Calculated properties

Si11As7(101) surface (space group P2/m)
functional: DFT (r2SCAN)
specific surface energy: 0.3 J/m^2

BaSr3Pd(100) surface (space group I4mm), 9.1 Å thick film
functional: DFT-PBEsol
specific surface energy: 0.4 J/m^2

Cu4TiTe4(100) surface (space group P-43m)
functional: DFT (r2SCAN)
specific surface energy: 0.3 J/m^2

BaRh2Zn (space group R-3m), (10-10) surface, 7.7 Å film
functional: hybrid DFT (HSE06)
remark: doubtful: it includes the strain energy of another functional's geometry
specific surface energy: 1.1 J/m^2

KBiTe2(10-10) surface (space group R-3m), 3.9 Å thick film
functional: DFT (LDA)
remark: doubtful: it includes the strain energy of another functional's geometry
specific surface energy: 0.5 J/m^2

L21 Pd2TiSn(111) surface
functional: DFT (r2SCAN)
specific surface energy: 1.4 J/m^2

MoCr4(101) surface (space group I4/m), 10.6 Å thick film
functional: DFT-PBEsol
specific surface energy: 3.6 J/m^2

Cd5S3Se2 (space group Imm2), (100) surface, 8.4 Å film
functional: DFT-PBEsol
specific surface energy: 0.4 J/m^2

RhIn2(111) surface (space group Fm-3m), 10.9 Å thick film
functional: DFT-PBEsol
specific surface energy: 0.9 J/m^2

Mg2GeO4(110) surface (space group Pbam), 8.9 Å thick film
functional: MACE-MPA-0 (machine-learned potential)
specific surface energy: 1.6 J/m^2

ZnBe2Te3(101) surface (space group Cc)
functional: DFT (r2SCAN)
specific surface energy: 0.4 J/m^2

MgHfN2(10-17) surface (space group R-3m), outermost layer a half-occupied layer of Mg, subsurface N
functional: DFT (r2SCAN)
specific surface energy: 1.8 J/m^2

HfTi2MnCo8 (space group R3m), (02-21) surface
functional: DFT (r2SCAN)
specific surface energy: 2.6 J/m^2

VNi2Al(110) surface (space group P4/mmm), 3.7 Å thick film
functional: DFT-PBEsol
specific surface energy: 2.3 J/m^2

Sr4LaO(BO3)3(130) surface (space group Cm)
functional: DFT (r2SCAN)
specific surface energy: 0.9 J/m^2

Nd(NH2SO3)3·2H2O(010) surface (space group P-1), outermost layer 3 H, subsurface NH2O, O, N, O, H, HSO, O, S, O and NHSO
functional: r²SCAN+rVV10
specific surface energy: 0.3 J/m^2

Pb2FeOsO6 (space group R3), (2-1-13) surface
functional: DFT (r2SCAN)
specific surface energy: 0.8 J/m^2

Ag2SiTe3(100) surface (space group Cmc21)
functional: DFT (r2SCAN)
specific surface energy: 0.1 J/m^2

HfS (space group I41md), (110) surface, 3.6 Å film
functional: DFT (r2SCAN)
specific surface energy: 1.7 J/m^2

TaNbPd(100) surface (space group P4/nmm), 8.2 Å thick film
functional: r²SCAN+SOC
specific surface energy: 2.7 J/m^2

NaMgScTeSe2 (space group R3m), (01-15) surface
functional: DFT (r2SCAN)
specific surface energy: 0.5 J/m^2

Sc5ZrRh4(110) surface (space group P4/mmm), 9.0 Å thick film
functional: DFT-PBEsol
specific surface energy: 1.6 J/m^2

B2 YRh(111) surface (space group Pm-3m)
functional: DFT (r2SCAN)
specific surface energy: 1.5 J/m^2

CaTiAu2Sn2(100) surface (space group I-42d)
functional: DFT (r2SCAN)
specific surface energy: 1.1 J/m^2

Ta2CrB2(301) surface (space group P4/mbm), without spin polarization
functional: DFT (r2SCAN)
specific surface energy: 3.9 J/m^2

TbRu2P (space group Pnma), (101) surface
functional: DFT (r2SCAN)
specific surface energy: 1.6 J/m^2

TaVO4(010) surface (space group P2/c), outermost layer 2 O, subsurface V
functional: r²SCAN+U
specific surface energy: 1.3 J/m^2

BiTa7O19(10-11) surface (space group P-6c2)
functional: DFT (r2SCAN)
specific surface energy: 1.2 J/m^2

BeI2(112) surface (space group I41/acd)
functional: r²SCAN+rVV10
specific surface energy: 0.2 J/m^2

In2BiSb(110) surface (space group I-42d), outermost layer In2BiSb, subsurface In2BiSb
functional: r²SCAN+rVV10
specific surface energy: 0.5 J/m^2

MnCo2(010) surface (space group Cmcm), 19.0 Å thick film
functional: DFT (r2SCAN)
remark: doubtful: it includes the strain energy of another functional's geometry
specific surface energy: 1.7 J/m^2

In32BP31(311) surface (space group P-43m)
functional: r²SCAN+rVV10
specific surface energy: 1.0 J/m^2